We ran BEEF-vdW on U5N4S (R-3m) (compare: mixture) and found that its formation energy in BEEF-vdW is -1.319 eV per atom, its spread of the formation energy over BEEF-vdW's ensemble is 0.294 eV per atom, its spread of the energy above the mixture of its competing phases is 7 meV per atom and its share of the ensemble in which it lies below the mixture of its competing phases is 0.0 %.